{"formula": "Zr₆AgAl", "sg": "I4/mmm", "xc": "r2SCAN", "states at the Fermi level per eV per atom of its element (Zr 4d)": 1.13, "states at the Fermi level per eV per atom of its element (Ag 4d)": 0.12, "states at the Fermi level per eV per atom of its element (Al 3p)": 0.72}
{"formula": "InAl3P3Sb", "sg": "P3m1", "xc": "LDA", "formation energy [eV per atom]": -0.3}
{"formula": "Ta₆Mn₅Ir", "sg": "Immm", "xc": "r2SCAN", "nearest neighbours (Ta–Mn) [Å]": 2.61, "nearest neighbours (Ta–Ir) [Å]": 2.70}
{"formula": "Mn₂ReCdGe₂", "sg": "Cccm", "xc": "MACE-MPA-0 (machine-learned potential)", "transverse speed of sound in a polycrystal [km/s]": 2.509, "elastic Debye temperature [K]": 320.5}
{"formula": "1L-antimonene supported on NiAl(110)", "xc": "r2SCAN+rVV10 with HSE06 band edges", "remark": "this method failed a lab check: a barrier's change between two contacts, against spectra", "electron barrier [eV]": 0.655, "hole barrier [eV]": 0.814}
{"formula": "SbO₂F", "sg": "Cc", "case": "mobile holes (h⁺)", "xc": "HSE06 + SOC", "remark": "The holes are so heavy that they may hop rather than move in bands, which the calculation assumes", "Seebeck coefficient at 600 K (doping 1e+18 per cm³) [μV/K]": 876, "Seebeck coefficient at 600 K (doping 1e+19 per cm³) [μV/K]": 678, "Seebeck coefficient at 600 K (doping 1e+20 per cm³) [μV/K]": 480, "Seebeck coefficient at 600 K (doping 1e+21 per cm³) [μV/K]": 283}
{"formula": "Ti₅Si₄(001) [P4₁2₁2] on Cu₁₅Si₄(100) [I-43d]", "xc": "r2SCAN+rVV10", "work of separation [J/m²]": 3.48, "shortest distance across [Å]": 2.33, "contact potential [eV]": -1.08}
{"formula": "KAl(BH₄)₄", "sg": "Fddd", "case": "n-type carriers", "xc": "HSE06 + SOC", "Seebeck coefficient at 900 K (doping 1e+18 per cm³) [μV/K]": -756, "Seebeck coefficient at 900 K (doping 1e+19 per cm³) [μV/K]": -557, "Seebeck coefficient at 900 K (doping 1e+20 per cm³) [μV/K]": -360, "Seebeck coefficient at 900 K (doping 1e+21 per cm³) [μV/K]": -167}